compound, space group, system, functional, remark, result
Ag3BiS3, No. 14, "S vacancy, 4e Wyckoff site, (x, y, z) = (0.44, 0.66, 0.6)", r2SCAN with HSE06 band edges, further charges may be stable, PL band width W(300 K) for hole capture by the -2 state 0.33 eV
RbAmW2O8, No. 15, -, r2SCAN meta-GGA, -, main component V_zz of the EFG tensor at Rb 1.72 ×10²¹ V/m²; Rb quadrupolar asymmetry parameter η_Q 0.63; magnitude of e²qQ/h at the Rb site 5.54 MHz; max. NQR freq. (Rb) 2.94 MHz; main component V_zz of the EFG tensor at W 29.6 ×10²¹ V/m²; W quadrupolar asymmetry parameter η_Q 0.67
2H-stannic sulfide, No. 164, "Al atom occupying a Sn lattice site, growth conditions giving the lowest defect formation energy", r2SCAN+rVV10 with HSE06 band edges, -, defect formation energy with E_F halfway between the VBM and CBM 0.71 eV
CoMn3, No. 129, -, PET-OMat-S (machine-learned potential), -, elastic constant C44 162.6 GPa; polycrystalline Poisson's ratio ν (Hill average) 0.186; polycrystalline P-wave velocity 5.489 km/s; polycrystalline transverse sound velocity 3.409 km/s; Debye temperature derived from elastic moduli 508.1 K
Sr3Co(CN)3, No. 176, -, HSE06 hybrid DFT, -, calculated minimum vertical gap between the valence and conduction bands 2.03 eV
CsPrS2, No. 166, Pr antisite on the Cs site, r2SCAN+rVV10 with HSE06 band edges, further charges may be stable, zero-phonon energy for hole capture at a centre of charge +1 2.51 eV; structural relaxation energy after a defect of charge +1 captures a hole 0.53 eV; mean phonon energy ħω for hole capture at q = +1 24 meV; lower bound to the Huang-Rhys S factor for hole capture at a centre in charge state +1 22.3; classical nonradiative hole-trapping barrier (defect charge +1 before capture) 1.86 eV; peak photon energy emitted if hole capture by the +1 charge state is radiative 1.98 eV
BiSF, No. 62, -, r2SCAN+SOC, -, intrinsic a-axis thermopower at 900 K -129 μV/K; intrinsic b-axis thermopower at 900 K -589 μV/K; intrinsic S_cc(900 K) 324 μV/K
Sr2CuZn, No. 160, "under uniaxial strain of +3.6% in the [11-20] direction, other dimensions fixed", DFT (PBEsol), -, electronic DOS in a window of about ±0.2 eV centered on the Fermi energy 0.681 states/eV per atom; average Fermi velocity 4.929 10⁵ m/s; strain-induced change in total energy 5.311 meV per atom; uniaxial tensile stress (negative in compression) 1.539 GPa
VCrIr3, No. 2, -, r2SCAN meta-GGA, -, formation energy per atom -0.35 eV atom⁻¹
Ni4Sn3Si, No. 11, "(10-3) facet, non-spin-polarized", r2SCAN meta-GGA, perhaps lowered by a distortion, surface energy σ 0.99 J m-2
TiNb5Ir2, No. 115, -, r2SCAN meta-GGA, "metallic, and in good metals electrons carry most of the heat", carrier thermal conductivity at 300 K according to the Wiedemann–Franz law 32 W/(m K); B/G 2.14; longitudinal acoustic velocity 5.77 km/s; v_t 3.10 km/s; average speed of sound 3.46 km/s; Debye temp. 402 K; minimum lattice thermal conductivity κ_min 1.0 W/(m K)
HgTe (mercury(II) telluride), No. 154, Hg self-interstitial, r2SCAN+rVV10 with HSE06 band edges, further charges may be stable, (+2/+1) CTL above the VBM 0.94 eV; (+2/+1) CTL below the CBM 0.02 eV; (+1/0) CTL above the VBM 0.95 eV; (+1/0) CTL below the CBM 0.00 eV
Ba2NiCu3Si2, No. 156, -, r2SCAN meta-GGA, -, σ_abs/V for a small spherical nanoparticle in water at λ = 400–700 nm 28 μm²/μm³; σ_abs/V for a small spherical nanoparticle in water at λ = 700–1350 nm 6.0 μm²/μm³
Rb2CdZn2GeTe6, No. 19, -, r2SCAN meta-GGA, -, ρ 5.00 g/cm³; formation energy ΔE_cp relative to the most competing phases 75 meV per atom; atomization energy per atom 2.53 eV atom⁻¹
spinel Yb2CdS4, -, -, vdW-DF-cx, -, formation energy per atom -1.42 eV atom⁻¹
ZrNi4Ga, No. 216, -, r2SCAN meta-GGA, -, lattice parameter a 6.731 Å; ρ 8.620 g/cm³; average nearest-neighbor distance 2.509 Å